Compound, Symmetry, System, Theory, Remark, Result
La11Pd4Ag9, Cmmm, -, r²SCAN, -, "electrons per atom (filled shells, Ag 4d) 9.7; band centre from the Fermi level (filled shells, Ag 4d) -4.96 eV"
SrAgGe2, P21/m, -, r²SCAN, -, states at the Fermi level per eV per atom of its element (Sr 4d) 0.26; states at the Fermi level per eV per atom of its element (Ag 4d) 0.052; states at the Fermi level per eV per atom of its element (Ge 4s) 0.030; states at the Fermi level per eV per atom of its element (Ge 4p) 0.25
IrPd5, Cmmm, -, r²SCAN, -, states at Fermi level with spin-orbit coupling 1.48 per eV per atom
rutile GeO2, P42/mnm, -, an estimate of the branch point (r2SCAN), -, height of the branch point above the valence-band top 2.79 eV
PtPdSn4, P4/mmm, -, GGA-PBEsol, -, energy of formation -0.45 eV/atom
Y2FeRuO7, Imma, -, r2SCAN+U, -, net moment 0.18 μB/atom
CsNa2LiH4, Cmcm, -, r²SCAN, -, nearest neighbours (Li–H) 1.87 Å; nearest neighbours (Na–H) 2.36 Å; nearest neighbours (Cs–H) 3.07 Å
SmTiO3Cl(100) slab, C2/m, "O-terminated, with TiCl beneath, from the bulk band edges", HSE, 4f levels left out, surface electron affinity 3.59 eV